Computed values

As2 Pd7 Sb2 Sn1 [I4/mmm]
functional: r2SCAN meta-GGA
cell volume (24 atoms): 464.4 Å³

C1 N1 O2 Ti4 [P4/mmm]
functional: r2SCAN meta-GGA
cell volume: 156.1 Å³
number of formula units Z: 2

Cu1 Ni2 O4 [Fd-3m]
functional: MACE-MPA-0 (machine-learned potential)
cell volume: 564.8 Å³
number of formula units Z: 8

As1 Ca2 Rh3 [R-3m]
functional: r2SCAN-L
cell volume (hexagonal axes): 320.2 Å³
number of formula units Z: 3

β1-Cu3Al [Fm-3m]
functional: CHGNet 0.3.0 (machine-learned potential)
cell volume (16 atoms): 197.8 Å³

ordered HfTe1.5Se2.5 [Pm]
functional: optB88-vdW
cell volume: 282.2 Å³
number of atoms in the cell: 10

klockmannite CuSe
functional: PET-OMat-S (machine-learned potential)
cell volume: 244.8 Å³
number of formula units Z: 6

Mg2SnGe2O8 [C2/m]
functional: HSE06 hybrid DFT
cell volume: 283.0 Å³
number of atoms in the cell: 26

Br1 Ca1 Cl1 H2 O2 Sr1 [Cm]
functional: DFT (PBEsol)
cell volume: 287.4 Å³
number of formula units Z: 2
volume per atom: 17.96 Å³

Ga1 In1 Se2 [Cm]
functional: PBEsol+D3(BJ)
remark: doubtful: it relaxed to a cell whose proportions differ from the given one's by over 8%
cell volume: 552.6 Å³
number of formula units Z: 6

NbVIr10 [C2/m]
functional: DFT (PBEsol)
cell volume (Z = 2): 339.3 Å³
volume per atom: 14.14 Å³

ordered Sc0.5Al0.5N [Amm2]
functional: HSE06 hybrid DFT
cell volume: 237.9 Å³
number of atoms in the cell: 24

Al1 B1 P2 [P-3m1]
functional: PBE+D3(BJ)
cell volume: 120.1 Å³
number of formula units Z: 2

YCu2 [Imma]
functional: DFT (PBEsol)
cell volume (12 atoms): 205.7 Å³

In1 O5 Ru1 Sr1 [C2/c]
functional: r2SCAN+rVV10
cell volume: 928.0 Å³
number of atoms in the cell: 64

Ca1 Sb1 Sr1 [I4/mmm]
functional: r2SCAN meta-GGA
cell volume (12 atoms): 416.8 Å³